Simulation summary

Q: What does DFT-r2SCAN give for Li$_4$ZnF$_6$ (P$\bar{3}$1m)?
A: The net moment per formula unit is 0.00 μB.